With dielectric-dependent PBE0, we obtain for amorphous Zr0.8Ga0.2O1.9 on 4H-SiC (remark: a learned potential made the glass) a computed insulator gap of 5.533 eV.